First-principles data

Within r²SCAN, Cd2URuO8 [Cmmm] is found to have an energy above the convex hull of 93 meV/atom, an atomization energy per atom of 4.84 eV/atom, a Fermi-level density of states of 0.20 per eV per atom, a Sommerfeld parameter γ from the bare DOS at EF of 5.5 mJ/(mol K²), a ρ_calc of 7.20 g/cm3 and a ΔHf (incl. SOC) of -1.814 eV/atom.

Within r²SCAN, Ba8Pd2Pt [No. 12] is found to have an energy above the convex hull of 37 meV/atom, an atomization energy per atom of 3.17 eV/atom, a Fermi-level density of states of 0.67 per eV per atom, a Sommerfeld parameter γ from the bare DOS at EF of 17.4 mJ/(mol K²), a ρ_calc of 4.83 g/cm3 and a ΔHf (incl. SOC) of -0.411 eV/atom.

SrAuGa [Imm2] was studied in r²SCAN, where its energy above the convex hull equals 0.0 meV/atom, its atomization energy per atom equals 3.41 eV/atom, its Fermi-level density of states equals 0.49 per eV per atom, its Sommerfeld parameter γ from the bare DOS at EF equals 3.51 mJ/(mol K²), its ρ_calc equals 8.21 g/cm3 and its ΔHf (incl. SOC) equals -0.737 eV/atom.

MgSnAsP [No. 24] was studied in r²SCAN+rVV10, where its CV at 50 K equals 26.4 J/(mol K), its CV at 100 K equals 53.6 J/(mol K), its CV at 200 K equals 81.2 J/(mol K), its CV at 298 K equals 90.4 J/(mol K), its CV at 600 K equals 97.2 J/(mol K) and its CV at 1000 K equals 98.8 J/(mol K).

Within r²SCAN, Hf4AlC3 [No. 194] is found to have an energy above the convex hull of 0.0 meV/atom, an atomization energy per atom of 7.43 eV/atom, a Fermi-level density of states of 0.16 per eV per atom, a Sommerfeld parameter γ from the bare DOS at EF of 2.96 mJ/(mol K²), a ρ_calc of 11.07 g/cm3 and a ΔHf (incl. SOC) of -0.948 eV/atom.

Within r²SCAN, Mg5Au4Al [No. 123] is found to have an energy above the convex hull of 78 meV/atom, an atomization energy per atom of 3.06 eV/atom, a Fermi-level density of states of 0.30 per eV per atom, a Sommerfeld parameter γ from the bare DOS at EF of 7.1 mJ/(mol K²), a ρ_calc of 8.76 g/cm3 and a ΔHf (incl. SOC) of -0.486 eV/atom.

Within r²SCAN, Pd2Zn [No. 10] is found to have an energy above the convex hull of 27 meV/atom, an atomization energy per atom of 3.68 eV/atom, a Fermi-level density of states of 0.36 per eV per atom, a Sommerfeld parameter γ from the bare DOS at EF of 2.52 mJ/(mol K²) and a ρ_calc of 10.78 g/cm3.

Within PBEsol+DMFT, Co6Zn3Si2Ge [Cmmm] is found to have a γel of 26.78 mJ/(mol K²).

Ni3AgCo2Sn2 [No. 6] was studied in PBEsol+DMFT, where its γel equals 41.560 mJ/(mol K²).

YNiSi3 [No. 65] was studied in r²SCAN, harmonic, where its upper edge divided by lower edge of the lowest-frequency gap in the r2SCAN phonon spectrum (set to 1 without a gap) equals 1.03, its E_ZPE (r2SCAN) equals 46.7 meV/atom and its vibrational contribution to the entropy at 298 K using the r²SCAN functional equals 122.0 J/(mol K).

Within r²SCAN, ThPt2Si2 [No. 129] is found to have an energy above the convex hull of 0.0 meV/atom, an atomization energy per atom of 6.52 eV/atom, a Fermi-level density of states of 0.29 per eV per atom, a Sommerfeld parameter γ from the bare DOS at EF of 3.45 mJ/(mol K²), a ρ_calc of 12.56 g/cm3 and a ΔHf (incl. SOC) of -1.185 eV/atom.

Within r²SCAN, Ca2Ni4SbAs3 [No. 115] is found to have an energy above the convex hull of 52 meV/atom, an atomization energy per atom of 4.03 eV/atom, a Fermi-level density of states of 0.57 per eV per atom, a Sommerfeld parameter γ from the bare DOS at EF of 13.5 mJ/(mol K²), a ρ_calc of 6.44 g/cm3 and a ΔHf (incl. SOC) of -0.637 eV/atom.

ZnSnSbAs [No. 24] was studied in r²SCAN+rVV10, where its phonon entropy at 50 K equals 24.4 J/(mol K), its phonon entropy at 100 K equals 61.6 J/(mol K), its phonon entropy at 200 K equals 118.0 J/(mol K), its phonon entropy at 298 K equals 155.2 J/(mol K), its phonon entropy at 600 K equals 223.2 J/(mol K) and its phonon entropy at 1000 K equals 274.0 J/(mol K).

PdBiSb [P4/nmm] was studied in r²SCAN+rVV10, where its energy above the convex hull equals 53 meV/atom, its atomization energy per atom equals 3.50 eV/atom, its Fermi-level density of states equals 0.29 per eV per atom, its Sommerfeld parameter γ from the bare DOS at EF equals 2.07 mJ/(mol K²), its ρ_calc equals 9.79 g/cm3 and its ΔHf (incl. SOC) equals -0.211 eV/atom.

Within r²SCAN, AgCuGaF6 [No. 15] is found to have a phonon entropy at 50 K of 31.5 J/(mol K), a phonon entropy at 100 K of 82.8 J/(mol K), a phonon entropy at 200 K of 175.5 J/(mol K), a phonon entropy at 298 K of 247.5 J/(mol K), a phonon entropy at 600 K of 391.5 J/(mol K) and a phonon entropy at 1000 K of 503.1 J/(mol K).

Y2PdZn7 [No. 115] was studied in r²SCAN, where its energy above the convex hull equals 46 meV/atom, its atomization energy per atom equals 2.69 eV/atom, its Fermi-level density of states equals 0.51 per eV per atom, its Sommerfeld parameter γ from the bare DOS at EF equals 12.0 mJ/(mol K²) and its ρ_calc equals 6.96 g/cm3.

B27 TiSi was studied in PBEsol+DMFT, where its γel equals 1.338 mJ/(mol K²).

Within r²SCAN, SrAu2Al [No. 62] is found to have an energy above the convex hull of 0.0 meV/atom, an atomization energy per atom of 3.81 eV/atom, a Fermi-level density of states of 0.39 per eV per atom, a Sommerfeld parameter γ from the bare DOS at EF of 3.68 mJ/(mol K²), a ρ_calc of 9.16 g/cm3 and a ΔHf (incl. SOC) of -0.774 eV/atom.

Ni3GeSe4 [No. 25] was studied in PBEsol+DMFT, where its γel equals 26.176 mJ/(mol K²).

TaNiRhPt [No. 119] was studied in r²SCAN, where its energy above the convex hull equals 31 meV/atom, its atomization energy per atom equals 6.53 eV/atom, its Fermi-level density of states equals 0.70 per eV per atom, its Sommerfeld parameter γ from the bare DOS at EF equals 6.60 mJ/(mol K²), its ρ_calc equals 15.76 g/cm3 and its ΔHf (incl. SOC) equals -0.603 eV/atom.

Within a learned potential, harmonic, at constant volume, on a structure that the potential relaxed and DFT didn't, Na5Mn2ScF12 [P-1] is found to have a harmonic vibrational heat capacity at T = 298 K using a machine-learning force field (MLFF) of 438 J/(mol K).

Within r²SCAN+rVV10, NbPtSe5 [No. 63] is found to have an energy above the convex hull of 31 meV/atom, an atomization energy per atom of 4.39 eV/atom, a Fermi-level density of states of 0.19 per eV per atom, a Sommerfeld parameter γ from the bare DOS at EF of 3.15 mJ/(mol K²), a ρ_calc of 7.15 g/cm3 and a ΔHf (incl. SOC) of -0.613 eV/atom.

Within r²SCAN, La2YMg6 [No. 191] is found to have an energy above the convex hull of 41 meV/atom, an atomization energy per atom of 2.57 eV/atom, a Fermi-level density of states of 0.79 per eV per atom, a Sommerfeld parameter γ from the bare DOS at EF of 16.83 mJ/(mol K²) and a ρ_calc of 3.41 g/cm3.

Y4Mg5Ni2 [No. 10] was studied in r²SCAN, where its energy above the convex hull equals 44 meV/atom, its atomization energy per atom equals 3.29 eV/atom, its Fermi-level density of states equals 0.70 per eV per atom, its Sommerfeld parameter γ from the bare DOS at EF equals 18.0 mJ/(mol K²) and its ρ_calc equals 3.67 g/cm3.

Within r²SCAN, EuZn5 [No. 191] is found to have an energy above the convex hull of 0.0 meV/atom, an atomization energy per atom of 1.88 eV/atom, a Fermi-level density of states of 0.43 per eV per atom, a Sommerfeld parameter γ from the bare DOS at EF of 6.06 mJ/(mol K²) and a ρ_calc of 7.58 g/cm3.

FePt2Zn [I4/mmm] was studied in r²SCAN, where its energy above the convex hull equals 0.0 meV/atom, its atomization energy per atom equals 4.86 eV/atom, its Fermi-level density of states equals 0.21 per eV per atom, its Sommerfeld parameter γ from the bare DOS at EF equals 1.96 mJ/(mol K²), its ρ_calc equals 15.05 g/cm3 and its ΔHf (incl. SOC) equals -0.463 eV/atom.

Within r²SCAN, Mg2B24C [No. 118] is found to have a phonon entropy at 50 K of 3 J/(mol K), a phonon entropy at 100 K of 16 J/(mol K), a phonon entropy at 200 K of 78 J/(mol K), a phonon entropy at 298 K of 170 J/(mol K), a phonon entropy at 600 K of 470 J/(mol K) and a phonon entropy at 1000 K of 767 J/(mol K).

MgCo2O4 [Fd-3m] was studied in r²SCAN+U, where its CV at 50 K equals 5.6 J/(mol K), its CV at 100 K equals 25.9 J/(mol K), its CV at 200 K equals 79.8 J/(mol K), its CV at 298 K equals 116.9 J/(mol K), its CV at 600 K equals 156.1 J/(mol K) and its CV at 1000 K equals 167.3 J/(mol K).

Sr4FePtO8 [Cmmm] was studied in r²SCAN+U, where its CV at 50 K equals 60 J/(mol K), its CV at 100 K equals 154 J/(mol K), its CV at 200 K equals 253 J/(mol K), its CV at 298 K equals 295 J/(mol K), its CV at 600 K equals 333 J/(mol K) and its CV at 1000 K equals 343 J/(mol K).

LaScTeO6 [No. 163] was studied in r²SCAN, harmonic, at constant volume, where its Cv (r2SCAN, harmonic, T = 298 K) equals 169.2 J/(mol K).

Within r²SCAN, SrCa2Ge6 [P6/mmm] is found to have an energy above the convex hull of 141 meV/atom, an atomization energy per atom of 3.67 eV/atom, a Fermi-level density of states of 0.41 per eV per atom, a Sommerfeld parameter γ from the bare DOS at EF of 8.64 mJ/(mol K²) and a ρ_calc of 4.64 g/cm3.

Within PBEsol+DMFT, Ta3MoO6 [No. 146] is found to have a γel of 14.10 mJ/(mol K²).